cesium scandium uranium selenide Cs2Sc2USe6 [No. 12]
functional: r²SCAN+rVV10
electron effective mass: 15.00 m₀

Cs-K-Cd-Pb compound CsK3Cd2Pb2 [No. 6]
functional: r²SCAN
electron effective mass: 0.47 m₀

barium yttrium neptunium oxide Ba2YNpO6 [No. 12]
functional: r²SCAN
electron effective mass: 16.00 m₀

TlRbSb2S4 [No. 5]
functional: PBEsol
electron effective mass: 0.64 m₀